First-principles data

[r2SCAN+D3(BJ)-ATM] MgLa2Al7 in P-4m2: unit-cell volume (10 atoms) = 215.4 Å³
[DFT (r2SCAN)] K2Rb2SeTe in R3m, no. 160: unit-cell volume (hexagonal axes) = 806.7 Å³, number of formula units Z = 3
[PET-MAD-S 1.6 (machine-learned potential)] ZrV4Mo in F-43m, no. 216: unit-cell volume (24 atoms) = 363.0 Å³
[rSCAN] β-tin Si: unit-cell volume (4 atoms) = 60.63 Å³
[DFT-PBEsol] RuRh in C2, no. 5: unit-cell volume (12 atoms) = 161.4 Å³
[MACE-MPA-0 (machine-learned potential)] Na2Pt in P63/mmc, no. 194: unit-cell volume = 128.9 Å³, number of formula units Z = 2, volume per atom = 21.48 Å³
[DFT (r2SCAN)] Ni2Pd2Sn3 in Amm2, no. 38: unit-cell volume (Z = 2) = 249.6 Å³, volume per atom = 17.83 Å³
[DFT-PBEsol] InGaAl2O6 in Cm, no. 8: unit-cell volume = 216.6 Å³, number of formula units Z = 2
[r2SCAN+rVV10] VWIrNi in Pmmm, no. 47: unit-cell volume = 52.76 Å³, number of formula units Z = 1, volume per atom = 13.19 Å³
[DFT-PBEsol] FrLiCdTeSe in C2221, no. 20: unit-cell volume = 618.5 Å³, number of atoms in the cell = 20
[AM05] BN in F-43m, no. 216: unit-cell volume (Z = 4) = 47.20 Å³, volume per atom = 5.899 Å³
[PBE+U] Mn2Fe2Ta2O9 in P-3c1, no. 165: unit-cell volume (30 atoms) = 356.1 Å³
[DFT (r2SCAN)] Cu3Ag in Pmm2: unit-cell volume (4 atoms) = 52.11 Å³, volume per atom = 13.03 Å³
[DFT (r2SCAN)] Hf2Ag in I4/mmm, no. 139: unit-cell volume (Z = 2) = 122.1 Å³
[r2SCAN+rVV10] Zr4NbTe4 in I4/m, no. 87: unit-cell volume = 440.8 Å³, number of formula units Z = 2, volume per atom = 24.49 Å³
[vdW-DF2] Ba2Al2O5 in P4/mmm, no. 123: unit-cell volume (Z = 1) = 128.4 Å³
[r2SCAN+U+rVV10] Mg3FeO4 in C2/m, no. 12: unit-cell volume = 303.0 Å³, number of formula units Z = 4
[rigid-ion Morse (force field)] Ruddlesden-Popper Sr2TiO4 in I4/mmm, no. 139: unit-cell volume (14 atoms) = 193.8 Å³
[DFT (r2SCAN)] LiPbSb in P42/mmc, no. 131: unit-cell volume (6 atoms) = 154.4 Å³
[DFT (r2SCAN)] 6H-SiC in P63mc, no. 186: unit-cell volume = 124.0 Å³, number of formula units Z = 6, volume per atom = 10.33 Å³
[DFT (r2SCAN)] MgV2O6 in C2/c, no. 15: unit-cell volume (36 atoms) = 485.6 Å³, volume per atom = 13.49 Å³
[HISS+SOC] Sn3PbS3Se in Pmmm, no. 47: unit-cell volume (8 atoms) = 203.4 Å³
[DFT-PBEsol] ZrTa2Nb3N6 in Cm, no. 8: unit-cell volume = 255.2 Å³, number of formula units Z = 2
[hybrid DFT (HSE06)] HfNiSiGe in Pm, no. 6: unit-cell volume (Z = 2) = 119.4 Å³, volume per atom = 14.92 Å³
[SevenNet-l3i5 (machine-learned potential)] Tl2NbIO6 in R3m, no. 160: unit-cell volume (hexagonal axes) = 498.4 Å³, number of atoms in the cell = 30
[DFT (r2SCAN)] ScRhIn5 in P4/mmm, no. 123: unit-cell volume = 152.9 Å³, number of formula units Z = 1
[DFT (r2SCAN)] YCuSi in P-6m2, no. 187: unit-cell volume (Z = 1) = 56.49 Å³
[DFT (LDA)] ScAuSi in F-43m: unit-cell volume (Z = 4) = 223.9 Å³
[DFT-PBEsol] cubic perovskite SrRuO3: unit-cell volume = 59.88 Å³, number of atoms in the cell = 5
[DFT-PBEsol] HfZr3O8 in Amm2, no. 38: unit-cell volume (24 atoms) = 264.0 Å³
[optB86b-vdW] KLiMgTe2 in I-4m2, no. 119: unit-cell volume = 304.1 Å³, number of formula units Z = 2
[hybrid DFT (HSE06)] PbGa2I6 in R3, no. 146: unit-cell volume (hexagonal axes) = 1320 Å³, number of formula units Z = 3, volume per atom = 48.89 Å³